Calculated properties

CuAu-ordered GaAs$_{0.5}$P$_{0.5}$; GGA-PBEsol; single-crystal elastic constant C33 121.8 GPa; single-crystal elastic constant C44 60.55 GPa; ν (Hill average) 0.241; estimated Vickers hardness (empirical correlation) 7.245 GPa; polycrystalline longitudinal elastic wave velocity v$_{l}$ 5.427 km/s; transverse acoustic velocity v$_{T}$ in polycrystalline form 3.172 km/s
ferroelectric sodium nitrite; GW (G0W0 from r2SCAN); calculated band gap E$_{g}$ 7.09 eV [lab value: optical gap = 3.14 eV (293 K)]
B2NP (space group P-4m2); rSCAN; m$_{h}$* (harmonic average over directions) 0.279 mₑ
InTaO$_{3}$ (space group R-3); r2SCAN+U; cell volume per atom 17.6 Å^3/atom
CrO(OH) (space group Cmc21); r2SCAN+rVV10; heat of formation -1.96 eV/atom [lab value: CrO(OH) (phase not stated): formation enthalpy = -1.94 eV/atom (298 K)]
lithium scandate (space group I4$_{1}$/amd), gap: HSE06, wavelength: 589, thickness: 500; r2SCAN+rVV10; calculated Kane energy E$_{P}$ of the lowest direct interband transition 0.00 eV
K$_{5}$Tl(IO$_{3}$)$_{6}$ (space group P3); r²SCAN; hole self-trapping energy 0.84 eV; position of the hole polaron level relative to the valence band edge 2.28 eV
CsLiF2 (space group C2/c); r²SCAN; bulk elastic modulus 32 GPa
Sc2SnI2 (space group R-3m); r2SCAN+rVV10; net magnetization 0.00 μB/atom
Gd$_{2}$ScSi$_{2}$ (space group P4/mbm); r²SCAN; largest atomic magnetic moment 7.20 μ_B; saturation magnetisation μ_0M_s 0.00 T; magnitude of the spin polarization at the Fermi level 0.0 %; magnetic energy difference ΔE = E$_{other}$ − E$_{FM}$ (lowest-energy other order) -13 meV per magnetic atom
Hf$_{3}$Ir$_{2}$Pt$_{13}$Sn$_{2}$ (space group P4mm); GGA-PBE; cell volume per atom 16.4 Å^3/atom
BaCu$_{8}$As$_{4}$ (space group I4/m); r²SCAN; calculated band gap E$_{g}$ 0.00 eV
bismuth telluride (space group R-3m), sheet, layer count 2; PBE+D3(BJ); energy of cleavage 0.46 J/m²
AcIr$_{4}$B$_{4}$ (space group P-1); r²SCAN; cell volume per atom 13.9 Å^3/atom
ordered Zr$_{0.5}$Ti$_{0.5}$NbN$_{2}$ (space group I-4m2); r²SCAN; density of states within about 0.2 eV of the Fermi energy 0.452 states/eV per atom
potassium cyanate (space group R3m); DD-r2SCANH; minimum direct energy gap less the fundamental gap with the dielectric-dependent hybrid DD-r²SCANH 0.25 eV
thallium(I) hydroxide (space group P-3m1); evGW0 from r2SCAN; evGW0 direct band gap 3.67 eV
Ti2OTe2 (space group I4/mmm); DFT-LDA; cell volume per atom 20.6 Å^3/atom
antifluorite lithium selenide, biaxially strained by +1.5% in the (001) plane, cell otherwise fixed; DFT-LDA; m$_{h}$* (harmonic average over directions) 0.550 mₑ; E$_{strain}$ 1.896 meV atom⁻¹; half-trace of the in-plane stress tensor (compression negative) 1.343 GPa
delafossite silver indium oxide (space group R-3m), (0001) biaxial strain, ε = -1%; PET-MAD-S 1.6+D3(BJ) (machine-learned potential); E$_{strain}$ 1.865 meV atom⁻¹; half-trace of the in-plane stress tensor (compression negative) -2.092 GPa
ZrNbSi (space group I4/mmm); GGA-PBE; D$_{calc}$ 6.46 g/cm3; atomization energy per atom 6.67 eV/atom; electronic density of states at the Fermi level N(E$_{F}$) 0.47 per eV per atom
LiScSb (space group F-43m), (331) surface; r²SCAN; E$_{surf}$ 0.25 J/m²
Hf2N2Po (space group P63/mmc); GGA-PBEsol; D$_{calc}$ 11.84 g/cm3; electronic density of states at the Fermi level N(E$_{F}$) 0.18 per eV per atom
Rh$_{2}$UO$_{6}$ (space group P4$_{2}$/mnm); r²SCAN; relative coherence contribution to the lattice thermal conductivity at room temperature (BTE, r2SCAN) 1 %; ratio of κ$_{L}$ in the most conductive direction to that in the least conductive at room temperature (Boltzmann transport, r²SCAN) 1.12; τ$_{4ph}$⁻¹/τ$_{tot}$⁻¹ for heat-carrying modes (r2SCAN-BTE, T = 300 K) 3 %
2H-SnS2 (space group P-3m1), +1% biaxial strain in the (0001) plane; r2SCAN+D3(BJ) (remark: doubtful); m$_{h}$* (harmonic average over directions) 0.580 mₑ
RuGe (space group Pm-3m); r²SCAN; cell volume per atom 13.6 Å^3/atom
NbO$_{2}$(ClO$_{2}$) (space group Cm); r2SCAN+rVV10; D$_{calc}$ 3.57 g/cm3; atomization energy per atom 4.78 eV/atom
calcium metavanadate (space group C2/m); HSE; calculated lowest direct bandgap 4.44 eV
AuCl (space group I41/amd); r2SCAN+D4; D$_{calc}$ 7.75 g/cm3; energy relative to competing phases -5 meV atom⁻¹ [lab value: density = 7.57 g/cm³]
Pt2Si (space group Fm-3m); r²SCAN; D$_{calc}$ 15.03 g/cm3; energy relative to competing phases 14 meV atom⁻¹; atomization energy per atom 6.10 eV/atom; electronic density of states at the Fermi level N(E$_{F}$) 0.66 per eV per atom [lab value: Pt2Si (I4/mmm): density = 16.268 g/cm³ (X-ray)]
BaSr3Pd (space group Pm-3m); r2SCAN, for the best-conducting or the mean polarisation; lowest plasmon excitation energy (polarization-averaged or polarized along the best-conducting direction) 4.95 eV
SrIrN (space group P4$_{2}$/mmc); r2SCAN+D3; D$_{calc}$ 8.88 g/cm3; electronic density of states at the Fermi level N(E$_{F}$) 0.257 per eV per atom